First-principles data

La<sub>4</sub>N<sub>2</sub>Te<sub>2</sub>Se (space group C2/m) by r2SCAN+SOC (remark: The undoped crystal's own electrons and holes change the coefficient by 10 μV/K or more up to 10¹⁸ per cm³ at 900 K, and the second set's often at heavier doping and lower temperature too. Those values hang on the gap, and on giving electrons and holes the same relaxation time. r2SCAN usually makes a gap too narrow. HSE06 gives these bands a gap of 1.21 eV) -> intrinsic carrier concentration at 600 K 1.9e+16 per cm³, intrinsic carrier concentration at 900 K 7.2e+17 per cm³
Tl3SbS3 (space group R3m) by r2SCAN+SOC (remark: The undoped crystal's own electrons and holes change the coefficient by 10 μV/K or more up to 10¹⁸ per cm³ at 900 K, and the second set's often at heavier doping and lower temperature too. Those values hang on the gap, and on giving electrons and holes the same relaxation time. r2SCAN usually makes a gap too narrow. HSE06 gives these bands a gap of 1.58 eV) -> intrinsic carrier concentration at 900 K 5.3e+16 per cm³
GeNb<sub>3</sub>S<sub>6</sub> (space group P6<sub>3</sub>/mcm) by HSE06+SOC -> intrinsic carrier concentration at 300 K 3.2e+21 per cm³, intrinsic carrier concentration at 600 K 3.2e+21 per cm³, intrinsic carrier concentration at 900 K 3.2e+21 per cm³
copper gallium oxide (space group Pna2<sub>1</sub>) by HSE06+SOC -> intrinsic carrier concentration at 900 K 3.2e+16 per cm³
ordered GaSb<sub>0.75</sub>As<sub>0.25</sub> (space group P-43m) by r2SCAN+SOC (remark: The undoped crystal's own electrons and holes change the coefficient by 10 μV/K or more up to 10¹⁹ per cm³ at 300 K, up to 10¹⁹ at 600 K and up to 10²⁰ at 900 K, and the second set's often at heavier doping and lower temperature too. Those values, of which some even have their sign reversed, hang on the overlap, and on giving electrons and holes the same relaxation time. r2SCAN can close a real gap. HSE06 gives these bands a gap of 0.27 eV) -> intrinsic carrier concentration at 300 K 4.3e+18 per cm³, intrinsic carrier concentration at 600 K 9.9e+18 per cm³, intrinsic carrier concentration at 900 K 1.8e+19 per cm³
Cu<sub>2</sub>SnO<sub>3</sub> (copper tin oxide) (space group Imm2) by HSE06+SOC -> intrinsic carrier concentration at 300 K 1e+20 per cm³, intrinsic carrier concentration at 600 K 1.6e+20 per cm³, intrinsic carrier concentration at 900 K 2.2e+20 per cm³
CaBi<sub>4</sub>O<sub>9</sub> (calcium bismuth oxide) (space group P2/c) by r2SCAN+SOC (remark: The undoped crystal's own electrons and holes change the coefficient by 10 μV/K or more up to 10¹⁸ per cm³ at 900 K, and the second set's often at heavier doping and lower temperature too. Those values hang on the gap, and on giving electrons and holes the same relaxation time. r2SCAN usually makes a gap too narrow. HSE06 gives these bands a gap of 2.13 eV) -> intrinsic carrier concentration at 900 K 8.1e+16 per cm³
TiRuRhAl intermetallic (space group F-43m) by r2SCAN+SOC (remark: The undoped crystal's own electrons and holes change the coefficient by 10 μV/K or more up to 10¹⁹ per cm³ at 300 K, up to 10²⁰ at 600 K and up to 10²⁰ at 900 K, and the second set's often at heavier doping and lower temperature too. Those values, of which some even have their sign reversed, hang on the gap, and on giving electrons and holes the same relaxation time. HSE06 gives these bands a gap of 0.45 eV) -> intrinsic carrier concentration at 300 K 9.3e+18 per cm³, intrinsic carrier concentration at 600 K 4.5e+19 per cm³, intrinsic carrier concentration at 900 K 1.1e+20 per cm³